Calculated properties

Ca2ZnAs2 (Cmc21) by r2SCAN (remark: signs depend on the cell's orientation) → bare electronic contribution to r33 1.44 pm/V, bare electronic contribution to r23 0.23 pm/V, bare electronic contribution to r51 -0.17 pm/V, bare electronic contribution to r13 -0.16 pm/V, bare electronic contribution to r42 0.23 pm/V
Ba4BiPO (I4mm, No. 107) by r2SCAN and r2SCAN+rVV10 (remark: signs depend on the cell's orientation) → bare electronic contribution to r33 -2.62 pm/V, bare electronic contribution to r51 0.92 pm/V, bare electronic contribution to r13 0.87 pm/V
CdTe (P6422, No. 181) by r2SCAN and r2SCAN+rVV10 (remark: signs depend on the cell's orientation) → bare electronic contribution to r41 0.00 pm/V
BSeF (R3m, No. 160) by r2SCAN and r2SCAN+rVV10 (remark: signs depend on the cell's orientation) → bare electronic contribution to r51 0.69 pm/V, bare electronic contribution to r33 1.56 pm/V, bare electronic contribution to r22 0.00 pm/V, bare electronic contribution to r13 0.33 pm/V
BiGa2OF7 (Imm2, No. 44) by r2SCAN (remark: signs depend on the cell's orientation) → bare electronic contribution to r33 -0.06 pm/V, bare electronic contribution to r42 0.51 pm/V, bare electronic contribution to r13 0.59 pm/V, bare electronic contribution to r23 0.51 pm/V, bare electronic contribution to r51 0.56 pm/V
Hf2ZrGeO8 (I-42m) by r2SCAN (remark: signs depend on the cell's orientation) → bare electronic contribution to r41 -0.50 pm/V, bare electronic contribution to r63 -0.47 pm/V